| crystal | space group | method | r2SCAN band gap without spin-orbit coupling [eV] |
|---|---|---|---|
| C14H8ClCuN4 | P2/c | DFT (r2SCAN) | 0.46 |